Calculated properties

[r²SCAN+rVV10] SrAl2Te2Se2 [#66]: band centre from the valence band top (filled shells, Se 4p) = -2.20 eV
[r2SCAN meta-GGA] LiAgSnCl6 [#163]: band centre from the valence band top (filled shells, Cl 3p) = -2.31 eV